DFT results

Formula	Symmetry	System	Functional	Remark	Electron effective mass m* [mₑ]
Ca₂Cl₃F	Pmn2₁, no. 31	-	DFT (PBEsol)	-	0.90
Sn₄Se₅S₃	Pm, no. 6	-	r²SCAN+rVV10	doubtful	0.48
Ba₂HgO₂Br₂	C2/m, no. 12	-	MN15-L	-	0.54
Ga₂TeSe₄	I4/m, no. 87	+2% uniaxial strain along [001]	GLLB-SC	-	0.26
MgZnNa₄Si₂Se₈	Amm2, no. 38	at 1 GPa	r2SCAN meta-GGA	-	0.24
GaB4P4Sb	I-4	-	DFT (PBEsol)	-	0.31
Li₇TaO₆	R3, no. 146	+4.5% shear strain between [11-20] and [1-100]	DFT (PBEsol)	doubtful	2.63
Cd₂Mg₂SSe₃	P3m1, no. 156	-	DFT (PBEsol)	-	0.14